DFT results

HSE predicts that tetragonal Pb4As2O (I4mm, tetragonal) (lattice fixed to that of Ba4As2O) has a calculated minimum vertical band gap of 0.635 eV.
HSE gives Al on Zn's site next to a vacancy of Zn in zinc-blende ZnSe (F-43m) (remark: the host may rearrange around Al_Zn–v_Zn(+1); shallow levels aren't counted) a maximum stable charge of 1 e.
r²SCAN predicts that tetragonal YRh4In3 (P4/mmm, tetragonal) has a stiffness coefficient c11 of 237 GPa, a stiffness coefficient c12 of 92.6 GPa, a stiffness coefficient c13 of 134 GPa, a stiffness coefficient c33 of 193 GPa, a stiffness coefficient c44 of 72.8 GPa and a stiffness coefficient c66 of 71.3 GPa.
r²SCAN predicts that Ba6Sc2Al4O15 (P2/c) has an average partial charge on barium by Bader partitioning of 1.56 e, an average partial charge on scandium by Bader partitioning of 2.11 e, an average partial charge on aluminum by Bader partitioning of 2.54 e and an average partial charge on oxygen by Bader partitioning of -1.58 e.
r²SCAN predicts that a sheet of Ca2MnI6 has a largest atomic spin magnetic moment of 4.667 μB.
HSE predicts that tetragonal K2NaLaF6 (I4/m, tetragonal) ((001) in-plane biaxial strain of +0.75%) has a calculated electronic band gap of 8.16 eV.
r²SCAN+SOC gives orthorhombic Cu2O3 (Fdd2, orthorhombic) (remark: The undoped crystal's own electrons and holes change the coefficient by 10 μV/K or more up to 10¹⁸ per cm³ at 300 K, up to 10²⁰ at 600 K and up to 10²¹ at 900 K, and the second set's often at heavier doping and lower temperature too. Those values, of which some even have their sign reversed, hang on the gap, and on giving electrons and holes the same relaxation time. r2SCAN usually makes a gap too narrow. HSE06 gives these bands a gap of 1.52 eV; The holes are so heavy that they may hop rather than move in bands, which the calculation assumes) an undoped conductivity σ along lattice vector a divided by scattering time τ at 300 K of 0.0056 ×10¹⁸ per Ω m s, an undoped conductivity σ along lattice vector a divided by scattering time τ at 600 K of 0.75 ×10¹⁸ per Ω m s, an undoped conductivity σ along lattice vector a divided by scattering time τ at 900 K of 4.2 ×10¹⁸ per Ω m s, a ratio of b-axis electrical conductivity to relaxation time at 300 K without doping of 0.0027 ×10¹⁸ per Ω m s, a ratio of b-axis electrical conductivity to relaxation time at 600 K without doping of 0.36 ×10¹⁸ per Ω m s and a ratio of b-axis electrical conductivity to relaxation time at 900 K without doping of 2.0 ×10¹⁸ per Ω m s.
r²SCAN gives CuSbS (Pnma) a modulus of the antimony nuclear quadrupole coupling e²Qq/h of 332 MHz, a highest pure quadrupole resonance frequency of antimony of 92.6 MHz, an electric field gradient V_zz at S of 12.6 ×10²¹ V/m², an asymmetry parameter of the electric field gradient at S of 0.10, a modulus of the sulfur nuclear quadrupole coupling e²Qq/h of 21.1 MHz and a highest pure quadrupole resonance frequency of sulfur of 10.6 MHz.
r²SCAN gives monoclinic GeV2S4 (P2_1/m, monoclinic) a maximum local magnetic moment of 2.26 μB, a magnetization of 0.00 T and a lowest energy among non-FM spin configurations, referenced to FM of -102.5 meV per magnetic atom.
r²SCAN predicts that cubic LiFeGa2 (Fm-3m, cubic) has a maximum local magnetic moment of 2.51 μB, a magnetization of 0.00 T, a magnitude of the spin polarization at the Fermi level of 0.00 % and a lowest energy among non-FM spin configurations, referenced to FM of -73 meV per magnetic atom.
r²SCAN+rVV10 gives monoclinic Rb2La2NpS6 (C2/m, monoclinic) an effective density of states at the valence band edge at 300 K of 4.9e+20 cm⁻³, a separation of the two highest valence bands in the VBM spin channel of 0.00 eV and an E_VBM − E_VBM(opposite spin) of 0.63 eV.
GGA-PBEsol gives Sc4Cu5Ag (Amm2) a mean atomic volume of 15.9 Å³ per atom.
r²SCAN+rVV10 predicts that monoclinic Ba2PdBi2 (C2/m, monoclinic) has a plasma frequency of 1.92 eV, a Fermi velocity v_F (rms) of 3.07 ×10⁵ m/s, a bulk resistivity × electron mean free path of 48.7 ×10⁻¹⁶ Ω m², a lowest Drude plasma frequency of 1.54 eV, a ħω_p (max) of 2.27 eV and a best-axis ρλ of 38.8 ×10⁻¹⁶ Ω m².
r²SCAN gives trigonal KPuTiO6 (P-31c, trigonal) an electron DOS effective mass of 23 m_e, a conduction-band effective DOS at 300 K of 2.8e+21 cm⁻³, a ΔE to next CB (same spin) of 0.00 eV, a hole effective mass of 10 m_e, a m*_DOS,h of 6.6 m_e and an effective density of states at the valence band edge at 300 K of 4.3e+20 cm⁻³.
HSE gives RbAuInCl6 (C2) a calculated direct band gap of 1.85 eV and a calculated band gap with SOC of 1.71 eV.
r²SCAN+rVV10 gives 83SiO2–13.5Al2O3–3.5Y2O3 glass (mol%) (remark: a learned potential made the glass) a density (d) of 2.499 g/cm³, a Young's modulus (Y) of 73.141 GPa, an average cation coordination number of 4.163, an avg. bond length of 1.716 Å and a formation energy per atom of -3.046 eV/atom.